Simulation summary

Crystal	Theory	Cell volume (6 atoms) [Å³]
rutile OsO₂	vdW-DF2	69.48